Computed values

Compound  Symmetry  System  Method  Result
YPd2Bi  Fm-3m  -  DFT (r2SCAN)  Y-4d N(E_F) per eV per Y atom 0.43; Pd-4d N(E_F) per eV per Pd atom 0.13; Bi-6s N(E_F) per eV per Bi atom 0.028; Bi-6p N(E_F) per eV per Bi atom 0.17
orthorhombic strontium stannate  Pnma  -  DFT (PBEsol)  magnetic moment per atom 0.00 μB/atom
SrMgZnGa2  I-4m2  +1.5% biaxial strain in the (110) plane  vdW-DF-cx  min. optical phonon freq. at Γ (imag. as negative) 85.20 cm⁻¹
Sn2VF8  C2/m  -  r2SCAN+U+rVV10  μ_0M_s 0.070 T